* orthorhombic Ag2BaS4V (space group I222): r²SCAN entropy of lattice vibrations at 50 K 60.0 J/(mol K), entropy of lattice vibrations at 100 K 134.4 J/(mol K), entropy of lattice vibrations at 200 K 240.8 J/(mol K), entropy of lattice vibrations at 298 K 312.0 J/(mol K), entropy of lattice vibrations at 600 K 445.6 J/(mol K), entropy of lattice vibrations at 1000 K 546.4 J/(mol K)
* Ca3CoRhO6 (space group P-1): r2SCAN+U entropy of lattice vibrations at 50 K 11 J/(mol K), entropy of lattice vibrations at 100 K 53 J/(mol K), entropy of lattice vibrations at 200 K 151 J/(mol K), entropy of lattice vibrations at 298 K 233 J/(mol K), entropy of lattice vibrations at 600 K 404 J/(mol K), entropy of lattice vibrations at 1000 K 539 J/(mol K)
* rhombohedral Ag2Cl6IrK (space group R-3): r2SCAN+rVV10 entropy of lattice vibrations at 50 K 75 J/(mol K), entropy of lattice vibrations at 100 K 166 J/(mol K), entropy of lattice vibrations at 200 K 302 J/(mol K), entropy of lattice vibrations at 298 K 393 J/(mol K), entropy of lattice vibrations at 600 K 562 J/(mol K), entropy of lattice vibrations at 1000 K 688 J/(mol K)
* triclinic C4K3N4O2Re (space group P-1): r²SCAN entropy of lattice vibrations at 50 K 50 J/(mol K), entropy of lattice vibrations at 100 K 134 J/(mol K), entropy of lattice vibrations at 200 K 272 J/(mol K), entropy of lattice vibrations at 298 K 372 J/(mol K), entropy of lattice vibrations at 600 K 574 J/(mol K), entropy of lattice vibrations at 1000 K 736 J/(mol K)